## monoclinic PbSnSi2O8 in C2/m, #12
GGA-PBEsol results
lowest Γ-point phonon frequency excluding acoustic modes (imaginary reported as negative): 90.69 1/cm